Simulation summary

According to DFT-PBEsol, germanium(IV) nitride (I-43d) has a unit-cell volume of 316.2 Å³, a number of formula units Z of 4 and a volume per atom of 11.29 Å³.
At the DFT-r2SCAN level, NbGeSb (P4/nmm) shows a unit-cell volume of 114.9 Å³, a number of atoms in the cell of 6 and a volume per atom of 19.15 Å³.
At the DFT-r2SCAN level, Mg2ZrIn (P4/mmm) shows a unit-cell volume of 85.68 Å³, a number of atoms in the cell of 4 and a volume per atom of 21.42 Å³.
According to DFT-r2SCAN, CuAu-ordered Ga2PAs (P-4m2) has a unit-cell volume of 85.83 Å³ and a number of formula units Z of 1.
According to DFT-PBEsol, LiMgIrSn (F-43m) has a unit-cell volume (16 atoms) of 256.5 Å³.
According to r²SCAN+rVV10, BeZn3Al4Sb4Te4 (R3m) has a unit-cell volume (hexagonal axes, Z = 3) of 1344 Å³ and a volume per atom of 28.00 Å³.
At the r²SCAN+U level, CaNi4O8 (R-3m) shows a unit-cell volume (hexagonal axes, Z = 3) of 464.9 Å³.
At the DFT-PBEsol level, Rb2TlSn3F9 (Amm2) shows a unit-cell volume of 653.1 Å³ and a number of atoms in the cell of 30.
According to DFT-r2SCAN, Sc3AgAu2 (P-3m1) has a unit-cell volume of 234.2 Å³ and a number of atoms in the cell of 12.
At the DFT-PBEsol level, Sr4Pd2LiCuAs4 (Imm2) shows a unit-cell volume (24 atoms) of 548.9 Å³ and a volume per atom of 22.87 Å³.
At the DFT-HSE06 level, Y2Ni3SnGe4 (P-4m2) shows a unit-cell volume of 170.9 Å³ and a number of atoms in the cell of 10.
According to DFT (LDA), chalcopyrite magnesium silicon arsenide has a unit-cell volume of 364.8 Å³ and a number of formula units Z of 4.
According to DFT-PBEsol, Sn3Si2 (Imm2) has a unit-cell volume of 566.2 Å³ and a number of atoms in the cell of 20.
At the DFT-PBE level, KWMoO6 (F-43m) shows a unit-cell volume (Z = 4) of 469.4 Å³ and a volume per atom of 13.04 Å³.
At the DFT-r2SCAN level, Ni3Ga3Pb (P-3m1) shows a unit-cell volume of 219.1 Å³, a number of formula units Z of 2 and a volume per atom of 15.65 Å³.
At the DFT-PBE level, YScN2 (P4/mmm) shows a unit-cell volume (Z = 1) of 53.15 Å³.
At the DFT-HSE06 level, Hf2Ni2AlSb (I-42d) shows a unit-cell volume (Z = 4) of 427.9 Å³.
At the PET-OMat-S (machine-learned potential) level, Sc2ZnN (Cmcm) shows a unit-cell volume of 245.6 Å³ and a number of formula units Z of 4.
At the MACE-MPA-0 (machine-learned potential) level, gahnite (zinc aluminate) shows a unit-cell volume (Z = 8) of 547.0 Å³ and a volume per atom of 9.768 Å³.
According to PET-MAD-S 1.6 (machine-learned potential), LaPdGe2 (Cmcm) has a unit-cell volume of 337.4 Å³ and a number of formula units Z of 4.
At the r²SCAN+U level, U2O2Cl4F (Cmmm) shows a unit-cell volume of 435.4 Å³, a number of formula units Z of 2 and a volume per atom of 24.19 Å³.
At the r²SCAN+rVV10 level, Nb3TeCl7 (P-3m1) shows a unit-cell volume (Z = 2) of 520.3 Å³ and a volume per atom of 23.65 Å³.
According to DFT-r2SCAN, Co2InB2 (Cmmm) has a unit-cell volume (Z = 2) of 101.6 Å³.
According to DFT-r2SCAN, NbCr2W2 (Cm) has a unit-cell volume of 291.5 Å³ and a number of formula units Z of 4.